DFT results

Q: What does r2SCAN+rVV10 give for Sb₃O₄F (P2/c, monoclinic)?
A: The unit cell volume is 254.4 Å³ and the number of atoms in the cell is 16.

Task: estimate the r2SCAN+rVV10 result for Cs₂TlBiCl₆ (Fm3̄m, cubic).
Answer: unit cell volume (40 atoms) 1449 Å³

Task: estimate the DFT-r2SCAN result for CaCo2Cu2 (I4/mmm).
Answer: unit cell volume (Z = 2) 156.0 Å³

Q: What does DFT-PBE give for Pb₂TiNbO₆ (P4/mmm, tetragonal)?
A: The unit cell volume (10 atoms) is 130.8 Å³.

Q: What does r2SCAN+D3(BJ) give for Sc2Sb2Se3Te3 (Cm)?
A: The unit cell volume is 564.3 Å³, the number of formula units Z is 2 and the volume per atom is 28.22 Å³.

Task: estimate the DFT-r2SCAN result for CoIr₂Ge₄ (C2/m, monoclinic).
Answer: unit cell volume (14 atoms) 228.2 Å³

Task: estimate the r2SCAN+rVV10 result for LaP3O9·3H2O (P-6).
Answer: unit cell volume (22 atoms) 233.9 Å³ and volume per atom 10.63 Å³

Q: What does DFT-r2SCAN give for La₄CoCl₅ (C2/m, monoclinic)?
A: The unit cell volume is 615.4 Å³ and the number of formula units Z is 2.

Q: What does DFT-r2SCAN give for AcAlP₂ (Pnma, orthorhombic)?
A: The unit cell volume is 387.5 Å³, the number of atoms in the cell is 16 and the volume per atom is 24.22 Å³.

Task: estimate the DFT-PBE result for Mg₂Hg₂TeSe₃ (R3m, rhombohedral).
Answer: unit cell volume (hexagonal axes, 24 atoms) 749.0 Å³ and volume per atom 31.21 Å³

Task: estimate the DFT-r2SCAN result for TlBS₃ (P2₁/c, monoclinic).
Answer: unit cell volume (20 atoms) 439.5 Å³ and volume per atom 21.98 Å³

Task: estimate the r2SCAN+rVV10 result for dinickel trisulfide (Ni₂S₃) (R3̄, rhombohedral).
Answer: unit cell volume (hexagonal axes) 448.1 Å³ and number of atoms in the cell 30

Task: estimate the r2SCAN+U result for Li2PuTiF8 (I-4).
Answer: unit cell volume 278.4 Å³ and number of formula units Z 2

Task: estimate the GFN1-xTB (tight binding) result for Ge₁₃C (I4̄m2, tetragonal).
Answer: unit cell volume 629.8 Å³ and number of formula units Z 2

Task: estimate the DFT-r2SCAN result for Ag₃Ge₅P₆ (I4̄3m, cubic).
Answer: unit cell volume (56 atoms) 1112 Å³

Task: estimate the DFT-PBEsol result for SrRhP (P6₃/mmc, hexagonal).
Answer: unit cell volume (Z = 2) 125.4 Å³

Q: What does HISS give for Li₂MgSnSe₄ (P2/m, monoclinic)?
A: The unit cell volume (Z = 1) is 165.7 Å³.

Q: What does HSE12+SOC give for Mg₂CuGa₃ (Pmm2, orthorhombic)?
A: The unit cell volume is 105.1 Å³ and the number of atoms in the cell is 6.

Q: What does SevenNet-l3i5 (machine-learned potential) give for ordered GeSe₀.₇₅Te₀.₂₅ (Cmmm, orthorhombic)?
A: The unit cell volume is 382.8 Å³ and the number of atoms in the cell is 16.

Q: What does DFT-r2SCAN give for Cs₂BiH (Pnma, orthorhombic)?
A: The unit cell volume is 705.1 Å³ and the number of atoms in the cell is 16.

Task: estimate the MACE-MPA-0 (machine-learned potential) result for CuY₃N₂S₂ (P4̄m2, tetragonal).
Answer: unit cell volume 167.3 Å³ and number of atoms in the cell 8

Q: What does SevenNet-l3i5 (machine-learned potential) give for LuYSi₂O₇ (C2/c, monoclinic)?
A: The unit cell volume (Z = 4) is 574.7 Å³.

Task: estimate the DFT-PBE result for Bi4GeTe7 (P-3m1).
Answer: unit cell volume (12 atoms) 421.3 Å³

Q: What does DFT-r2SCAN give for ZnGa₄As₄S (R3m, rhombohedral)?
A: The unit cell volume (hexagonal axes, 30 atoms) is 665.7 Å³ and the volume per atom is 22.19 Å³.

Q: What does DFT-HSE06 give for La₂LuScO₆ (P3m1, trigonal)?
A: The unit cell volume is 142.2 Å³ and the number of atoms in the cell is 10.

Q: What does PBE+D3(BJ) give for Hf₂SnTe₆ (P3̄m1, trigonal)?
A: The unit cell volume is 266.9 Å³ and the number of formula units Z is 1.

Q: What does DFT-PBE give for platinum disulphide (PtS₂) (Fd3̄m, cubic)?
A: The unit cell volume (48 atoms) is 1031 Å³.

Q: What does DFT-HSE06 give for ZrPd₃ (Pm3̄m, cubic)?
A: The unit cell volume (Z = 1) is 63.59 Å³ and the volume per atom is 15.90 Å³.

Q: What does DFT-r2SCAN give for K₃Bi₂(AsO₄)₃ (C2/c, monoclinic)?
A: The unit cell volume (80 atoms) is 1234 Å³.

Q: What does DFT-HSE06 give for SrZn₂N₂ (P3̄m1, trigonal)?
A: The unit cell volume (Z = 1) is 67.25 Å³.

Task: estimate the SevenNet-0 (machine-learned potential) result for Sc₂CaSnO₆ (R3, rhombohedral).
Answer: unit cell volume (hexagonal axes) 384.3 Å³ and number of atoms in the cell 30

Task: estimate the DFT-r2SCAN result for ZrNb₂MoN₄ (P3m1, trigonal).
Answer: unit cell volume 87.84 Å³ and number of atoms in the cell 8